Calculated properties

r2SCAN meta-GGA predicts that CsK2As (Fm-3m) (temperature: 600, doping: 21) has a conductivity effective mass m*_c at 600 K for an electron concentration of 10²¹ cm⁻³ of 0.45 m_e, a complexity factor N_v*K* for n-type doping of 10²¹ carriers/cm³ at 600 K of 3.3, a maximum n-type power factor along the best axis at 600 K (τ = 10 fs) of 25.0 μW/(cm K²), a m*_cond (p = 10²¹ cm⁻³, T = 600 K) of 1.60 m_e, a N_v*K* (p = 10²¹ cm⁻³, T = 600 K) of 4.2 and a (S²σ)_max for hole doping along the highest-PF axis (CRTA, τ = 10 fs, T = 600 K) of 59.4 μW/(cm K²).

r2SCAN meta-GGA gives vacancy-ordered double perovskite K2PdCl6 (Fm-3m) (temperature: 600, doping: 21) a conductivity effective mass m*_c at 600 K for an electron concentration of 10²¹ cm⁻³ of 0.98 m_e, a complexity factor N_v*K* for n-type doping of 10²¹ carriers/cm³ at 600 K of 1.6, a maximum n-type power factor along the best axis at 600 K (τ = 10 fs) of 22.9 μW/(cm K²), a m*_cond (p = 10²¹ cm⁻³, T = 600 K) of 2.09 m_e, a N_v*K* (p = 10²¹ cm⁻³, T = 600 K) of 3.0 and a (S²σ)_max for hole doping along the highest-PF axis (CRTA, τ = 10 fs, T = 600 K) of 47.5 μW/(cm K²).